Calculated properties

1. ordered Cd0.5Hg0.5S0.25Te0.75 (P3m1, #156), +1% biaxial strain in the (0001) plane, other dimensions held: HSE06 calculated energy band gap 0.3 eV
2. AlGaO3 (C2/c, #15), -1.6% biaxial strain in the (001) plane: PET-OMAD-S (machine-learned potential) cell volume per atom 10 A^3/atom
3. ordered Cs0.5Rb0.5H2N (Pm, #6): PBEsol lowest zone-center optical phonon frequency (negative if imaginary) 41.53 cm^-1, mean high-frequency relative permittivity 2.955, mean long-wavelength refractive index 1.719
4. AgIn2NiBiSb (C2, #5): PBEsol+DMFT maximum dynamically screened moment of a d shell in the paramagnetic state 0.062 μ_B, largest instantaneous d-shell magnetic moment 0.966 μ_B, quasiparticle mass enhancement 1/Z 1.143
5. CaAl2Te4 (P4/nbm, #125), aluminum-on-calcium antisite defect, in the growth that favours it most: r2SCAN+rVV10 with HSE06 band edges formation energy (charge +1, Fermi level at VBM) 0.90 eV, formation energy (charge 0, Fermi level at VBM) 1.69 eV, formation energy (charge -1, Fermi level at VBM) 2.69 eV
6. K2Dy4Cu4Se9 (C2/m, #12): r2SCAN (remark: 4f levels left out) formation energy relative to the convex hull 5 meV atom⁻¹, mass density 6.22 g/cm3
7. double perovskite BaLaMn2O6: r2SCAN+U nearest-neighbour Mn–O distance 1.94 Å, nearest-neighbour La–O distance 2.66 Å, nearest-neighbour Ba–O distance 2.77 Å
8. LaAsS2 (Cm, #8): PET-MAD-S 1.6+D3(BJ) (machine-learned potential) (remark: without LO-TO splitting) highest optical phonon frequency at Γ 364 cm^-1
9. amorphous Al2O3, interstitial Cl, mean over sites, Fermi level at the valence band's top, against Cl2 molecules: r2SCAN (remark: the same calculation in HSE06 failed its lab check; a learned potential made the glass) defect formation energy (q = +1) 1.21 eV, defect formation energy (q = 0) 2.07 eV, defect formation energy (q = -1) 2.56 eV
10. Rb2K4O (P2_1/m, #11): r2SCAN ΔHf -0.5 eV/atom
11. C8H12BGaIN4S2 (C2/m): r2SCAN+rVV10 electron DOS mass mde 1.0 m_e, effective conduction band density of states (300 K) 2.6e+19 cm⁻³, energy difference between the first and second conduction bands 0.89 eV, hole effective mass 7.3 m_e, density of states effective mass of holes 7.8 m_e, effective density of states at the valence band edge at 300 K 5.4e+20 cm⁻³
12. AlNbO4 (F-43m): PBEsol lowest zone-center optical phonon frequency (negative if imaginary) 49.61 cm^-1, mean high-frequency relative permittivity 2.314, mean long-wavelength refractive index 1.521, signed birefringence (nε − nω) 0.000
13. Pd6Au2Si (Amm2, #38): r2SCAN average partial charge on palladium by Bader partitioning -0.14 e, average partial charge on gold by Bader partitioning -0.18 e, average partial charge on silicon by Bader partitioning 1.22 e
14. MgTa2S4 (Imm2, #44), at 8 GPa: HSE06 unit-cell parameter a 3.255 Å, length of lattice vector b 13.01 Å, length of lattice vector c 5.585 Å, mass density 7.225 g/cm3, mean nearest-neighbor separation 2.435 Å, minimum distance from Mg to its nearest neighbors 2.488 Å
15. LiScHf2O6 (R3, #146): vdW-DF me* 1.88 m_e
16. Zr2Se3 (P-31c): r2SCAN electric field gradient (EFG) Vzz at selenium nuclei -3.00 ×10²¹ V/m², Se quadrupolar asymmetry parameter ηQ 0.39
17. K2Fe(SO4)2·6H2O (P2_1/c, #14): r2SCAN+U electric field gradient (EFG) Vzz at potassium nuclei -0.79 ×10²¹ V/m², K quadrupolar asymmetry parameter ηQ 0.86, magnitude of CQ(K) 1.15 MHz, highest K NQR frequency 0.642 MHz, electric field gradient (EFG) Vzz at iron nuclei 16.7 ×10²¹ V/m², Fe quadrupolar asymmetry parameter ηQ 0.22
18. ZnCoO(PO4) (P-1, #2): r2SCAN+U K/μ 2.01, P-wave velocity VP 6.56 km/s, shear sound velocity 3.58 km/s, average speed of sound 4.00 km/s, Debye temperature θD 538 K, theoretical minimum κL 1.6 W/(m·K)
19. CuNOF4 (P-1, #2): r2SCAN+rVV10 modulus of rigidity 13 GPa, modulus of elasticity 35 GPa
20. Ba2CaAu4Ge3 (P-4m2, #115): r2SCAN lightness in the CIE L*a*b* color space 78, CIELAB red-green coordinate a* 0.00, CIE 1976 b* coordinate 1, chroma C* 1
21. Ba3Sb2O (Pbam), Sb vacancy, site 4h at 0.11 0.98 0.5, in the growth that favours it most: r2SCAN+rVV10 with HSE06 band edges (remark: further charges may be stable) energy of defect formation with the Fermi level at the gap centre 0.97 eV
22. Ga4GeSb2Se (I-42m, #121): r2SCAN+rVV10 shifted to the HSE06 gap static index of refraction (electronic only) 3.62, ε∞ 13.1, 589 nm refractive index 4.43, Δn (long-wavelength limit) 0.055, Δn at 589 nm 0.354, threshold energy for direct absorption of 1 per micrometer 0.80 eV
23. MgMoTeO6 (P2_12_12, #18), thulium incorporated on the tellurium sublattice: DD-RSH-CAM (remark: 4f levels left out) (1+/0) charge transition level above the VBM 2.02 eV, (1+/0) charge transition level below the CBM 3.22 eV, (0/1-) charge transition level above the VBM 2.16 eV, (0/1-) charge transition level below the CBM 3.09 eV
24. V6RhAl (Pm-3, #200): r2SCAN electric field gradient (EFG) Vzz at vanadium nuclei -2.29 ×10²¹ V/m², V quadrupolar asymmetry parameter ηQ 0.90, magnitude of CQ(V) 2.88 MHz, highest V NQR frequency 0.564 MHz, electric field gradient (EFG) Vzz at rhodium nuclei 0.00 ×10²¹ V/m², electric field gradient (EFG) Vzz at aluminum nuclei 0.00 ×10²¹ V/m²
25. In5Ga2Sn4 (C2/m, #12): r2SCAN real relative permittivity (n² − k²) at 633 nm -39, optical dielectric constant (imaginary part, 633 nm) 25
26. Ga4Al3SbAs6 (R3m, #160): SG4 cell volume per atom 24 A^3/atom
27. SrPd2Ge (P6_3/mmc, #194): r2SCAN electric field gradient (EFG) Vzz at strontium nuclei -7.30 ×10²¹ V/m², Sr quadrupolar asymmetry parameter ηQ 0.00, magnitude of CQ(Sr) 53.9 MHz, highest Sr NQR frequency 8.98 MHz, electric field gradient (EFG) Vzz at palladium nuclei 8.76 ×10²¹ V/m², Pd quadrupolar asymmetry parameter ηQ 0.00
28. CuSeO4 (C2/c, #15): r2SCAN+U spin splitting between the valence band edges 0.51 eV, conduction band edge splitting ΔEc between spin channels 1.21 eV
29. La2Rh2Au (Cmmm, #65): r2SCAN relative increase in electrical resistivity with temperature at 300 K 0.34 % per K, resistivity ρ at T = 77 K 11 μΩ·cm, 8 nm wire resistivity at 300 K along the best of three axes 53 μΩ·cm, current-weighted average electron MFP ⟨ℓ⟩ at 300 K 4.4 nm, Drude relaxation time at 300 K 6.7 fs, electronic contribution to the thermal conductivity at 300 K (Wiedemann–Franz law) 15 W/(m·K)
30. wollastonite (CaSiO3) (P-1, #2): r2SCAN wavenumber ν̃ of the most intense IR line 954 cm^-1, highest infrared intensity among the vibrational modes 365 km/mol, total infrared intensity 3427 km/mol, maximum polar LO phonon wavenumber 1135 cm^-1
31. RaMn2As2 (I4/mmm, #139): r2SCAN (remark: without scattering by spins) κL along a at 300 K (BTE, r2SCAN) 4.28 W/(m·K), component of the lattice thermal conductivity tensor along b at 300 K (DFT-r2SCAN, BTE) 4.28 W/(m·K), c-axis lattice thermal conductivity at 300 K from the Boltzmann transport equation with r2SCAN 2.60 W/(m·K), directionally averaged lattice thermal conductivity κl at 300 K for a monoisotopic composition (Peierls–Boltzmann equation, r2SCAN) 3.72 W/(m·K), r2SCAN Boltzmann-transport lattice thermal conductivity κl along the best-conducting direction at 300 K 4.28 W/(m·K)
32. Mg5VO6 (C2/m, #12): r2SCAN+U hole eff. mass (4° from a) 7.4 m_e, hole effective mass at 4 degrees from the direction perpendicular to the ab plane 20 m_e, hole mass along the b-axis 22 m_e